Calculated properties

When PaBr2Cl (space group Imm2) is calculated with r2SCAN+rVV10, the unit-cell volume (8 atoms) is 240.6 Å³.
When TaCr2C2As (space group P63/mmc, #194) is calculated with r²SCAN, the unit-cell volume is 140.2 Å³ and the number of atoms in the cell is 12.
We ran r2SCAN+rVV10 on Cs2SrCuCl6 (space group I4/mmm, #139) and found that its unit-cell volume is 586.0 Å³ and its number of atoms in the cell is 20.
We ran PET-MAD-S 1.6 (machine-learned potential) on MgCdSTe (space group R3m) and found that its unit-cell volume (hexagonal axes) is 693.8 Å³ and its number of formula units Z is 6.